DFT results

crystal  space group  functional  remark  result
KRbGeAs₂  Ima2  HSE06  -  volume of the unit cell 653.9 Å³; number of formula units Z 4
WGa₂B₂  Imm2  PBEsol  -  cell volume (Z = 2) 123.3 Å³
Mg₉GaO₈  P3̄m1  r²SCAN  -  volume of the unit cell 184.3 Å³; number of formula units Z 1
In₄BAs₂PSb₂  Cm  PBEsol  -  cell volume (Z = 2) 527.5 Å³; volume per atom 26.38 Å³
Hf₃Zn₂Ga  P4/mmm  r²SCAN  -  cell volume 106.8 Å³; number of formula units Z 1
NaH₂F₃  Cmcm  PBE  -  volume of the conventional unit cell (Z = 4) 292.1 Å³; volume per atom 12.17 Å³
In₂GaAlN₂P₂  P1  PBEsol  doubtful: it relaxed to a cell whose proportions differ from the given one's by over 8%  conventional cell volume 278.2 Å³; number of formula units Z 2
LuNiAl  P6̄2m  r²SCAN  -  unit cell volume 152.9 Å³; number of atoms in the cell 9